DFT results

rhombohedral AcURu$_2$ (R-3m, no. 166)
functional: r2SCAN meta-GGA
magnetisation: 0.079 T
spin polarisation at Fermi level: 12 %

cubic La$_2$Np$_2$O$_7$ (Fd-3m, no. 227)
functional: r2SCAN meta-GGA
magnetisation: 0.40 T

Fr2KMoF6 (Fm-3m)
functional: r2SCAN+U
magnetisation: 0.17 T

tetragonal ScMnCu$_4$Ga$_2$ (P4/mmm, no. 123)
functional: r2SCAN meta-GGA
magnetisation: 0.41 T
spin polarisation at Fermi level: -17 %

KNaPuCl6 (P-31c)
functional: r2SCAN+rVV10
magnetisation: 0.17 T

trigonal RbLaPuBr$_6$ (P-31c, no. 163)
functional: r2SCAN+U
magnetisation: 0.18 T

hexagonal yttrium manganate (P6$_3$cm, no. 185)
functional: r2SCAN+U
magnetisation: 0.25 T
experimental value: YMnO3 (hexagonal, P63cm): saturation moment per atom = 0.04 μB (in a saturating field, average per Mn over oxygen-deficient strained film on Al2O3 with coexisting ferromagnetic and antiferromagnetic regions, SQUID magnetometry)

monoclinic La$_3$YIr$_2$ (C2/m, no. 12)
functional: r2SCAN meta-GGA
magnetisation: 0.017 T
spin polarisation at Fermi level: 2 %

Ni4AuIn (F-43m)
functional: r2SCAN meta-GGA
magnetisation: 0.23 T
spin polarisation at Fermi level: -45 %

orthorhombic Ti$_6$MnCo$_5$ (Immm, no. 71)
functional: r2SCAN meta-GGA
magnetisation: 0.27 T
spin polarisation at Fermi level: 65 %

monoclinic KPuP$_2$S$_7$ (P2$_1$/c, no. 14)
functional: r2SCAN meta-GGA
magnetisation: 0.21 T

triclinic C$_7$H$_{11}$NNiO$_8$ (P-1, no. 2)
functional: r2SCAN+U+rVV10
magnetisation: 0.094 T

orthorhombic Ni$_5$Si (Amm2, no. 38)
functional: r2SCAN meta-GGA
magnetisation: 0.36 T
spin polarisation at Fermi level: -62 %

Sc6IrGa2 (Immm)
functional: r2SCAN meta-GGA
magnetisation: 0.018 T
spin polarisation at Fermi level: 12 %

Fe2RhSi (P4mm)
functional: r2SCAN meta-GGA
magnetisation: 1.24 T
spin polarisation at Fermi level: 39 %

orthorhombic GdIr$_2$B$_2$ (Fddd, no. 70)
functional: r2SCAN meta-GGA
magnetisation: 1.16 T
spin polarisation at Fermi level: 23 %

MoCr2MnAl2 (P4mm)
functional: r2SCAN meta-GGA
magnetisation: 0.16 T
spin polarisation at Fermi level: 61 %

orthorhombic Y$_4$GaSnO (Cmcm, no. 63)
functional: r2SCAN meta-GGA
magnetisation: 0.048 T
spin polarisation at Fermi level: 68 %

C22H18CuLu2N2O18 (P-1)
functional: r2SCAN+rVV10
magnetisation: 0.019 T

trigonal Li$_2$PaF$_6$ (P-31m, no. 162)
functional: r2SCAN meta-GGA
magnetisation: 0.11 T

rhombohedral La$_3$Ni$_8$Rh (R-3m, no. 166)
functional: r2SCAN meta-GGA
magnetisation: 0.11 T
spin polarisation at Fermi level: -43 %

monoclinic TlV$_5$S$_8$ (Cm, no. 8)
functional: r2SCAN meta-GGA
magnetisation: 0.091 T

monoclinic Ba$_2$NpAmO$_6$ (C2/m, no. 12)
functional: r2SCAN+U
magnetisation: 0.55 T

KSrMnBr5 (C2/c)
functional: r2SCAN+U+rVV10
magnetisation: 0.20 T